First-principles data

V$_6$CN$_2$ (P312, #149) by r2SCAN+rVV10 => cell volume V 93.60 Å³, number of formula units Z 1
LaSc4InN6 (C2/m) by r2SCAN => cell volume V (Z = 2) 309.8 Å³
TiAlMo$_{12}$ (P2/m, #10) by MACE-MPA-0 (machine-learned potential) => cell volume V 219.1 Å³, number of atoms in the cell 14
hcp Zn (P6$_3$/mmc, #194) by PBEsol => cell volume V (2 atoms) 28.50 Å³
GeS (P6$_3$mc, #186) by rev-vdW-DF2 => cell volume V 101.0 Å³, number of formula units Z 2
Ba$_3$(BO$_3$)$_2$ (R$\bar{3}$c, #167) by r2SCAN => cell volume V (hexagonal axes, 66 atoms) 1061 Å³
Y$_2$PI$_2$ (P$\bar{3}$m1, #164) by r2SCAN+rVV10 => cell volume V (5 atoms) 152.7 Å³
L12-ordered AgCu$_3$ by mBEEF => cell volume V (4 atoms) 51.50 Å³, volume per atom 12.88 Å³
InGa$_3$Te$_3$S (P3m1, #156) by MACE-MPA-0+D3(BJ) (machine-learned potential) => cell volume V 231.5 Å³, number of atoms in the cell 8
wurtzite BeO by r2SCAN+D3(BJ)-ATM => cell volume V 27.21 Å³, number of formula units Z 2
CaCu$_2$O$_3$ (Cmmm, #65) by PBEsol => cell volume V (Z = 2) 141.1 Å³, volume per atom 11.76 Å³
SnSiP$_2$ (R3m, #160) by rev-vdW-DF2 => cell volume V (hexagonal axes, 12 atoms) 307.8 Å³, volume per atom 25.65 Å³
TaSi2 (Cmcm) by HSE06 => cell volume V (12 atoms) 178.4 Å³
B7N4As3 (I-4m2) by PBEsol => cell volume V 245.6 Å³, number of atoms in the cell 28, volume per atom 8.771 Å³
AuCu$_2$Mg (I$\bar{4}$m2, #119) by WC => cell volume V (Z = 2) 114.4 Å³
Ni$_9$Zn$_2$Ga (P4/mmm, #123) by r2SCAN => cell volume V (Z = 1) 132.5 Å³
YAsTe (P4/nmm) by MACE-MPA-0 (machine-learned potential) => cell volume V 154.6 Å³, number of formula units Z 2, volume per atom 25.76 Å³
ReAuZn$_2$ (P4/mmm, #123) by PET-OMat-S (machine-learned potential) => cell volume V (Z = 1) 61.15 Å³
Sr$_4$CoAg$_3$ (R$\bar{3}$m, #166) by r2SCAN+rVV10 (remark: not the ground state) => cell volume V (hexagonal axes, Z = 3) 682.7 Å³
In$_2$PAs (R3m, #160) by PBEsol => cell volume V (hexagonal axes) 643.1 Å³, number of formula units Z 6, volume per atom 26.80 Å³
Rb$_3$K$_3$TeS$_2$Se$_3$ (R3, #146) by PBEsol => cell volume V (hexagonal axes, 36 atoms) 1281 Å³
B2NP (Pmn21) by r2SCAN => cell volume V 69.20 Å³, number of formula units Z 2, volume per atom 8.650 Å³
Sc$_2$CCl$_2$ (R$\bar{3}$m, #166) by vdW-DF3-opt2 => cell volume V (hexagonal axes) 266.2 Å³, number of atoms in the cell 15
Pb$_2$ZrTiO$_6$ (R3m, #160) by MACE-MPA-0 (machine-learned potential) => cell volume V (hexagonal axes) 421.6 Å³, number of atoms in the cell 30, volume per atom 14.05 Å³
LiO$_2$ (P2$_1$/c, #14) by WC (remark: doubtful: it relaxed to a cell whose proportions differ from the given one's by over 8%) => cell volume V (Z = 4) 114.8 Å³
SrZrTi$_2$O$_7$ (C2, #5) by r2SCAN => cell volume V (22 atoms) 324.1 Å³, volume per atom 14.73 Å³
YBe$_2$Si$_2$ (I4/mmm, #139) by r2SCAN => cell volume V (10 atoms) 147.7 Å³
Hg3SSe2 (I-4m2) by LDA => cell volume V (Z = 2) 323.8 Å³
GaAl$_3$Se$_4$ (P3m1, #156) by HSEsol => cell volume V 201.5 Å³, number of formula units Z 1, volume per atom 25.19 Å³
HfTiTe$_3$ (P2$_1$/m, #11) by SevenNet-l3i5 (machine-learned potential) => cell volume V 266.5 Å³, number of formula units Z 2
CdZn$_3$S$_3$Te (Cm, #8) by Stillinger-Weber (force field) => cell volume V 372.9 Å³, number of atoms in the cell 16
Tm6FeSb2 (P-62m) by r2SCAN+rVV10 => cell volume V (Z = 1) 228.4 Å³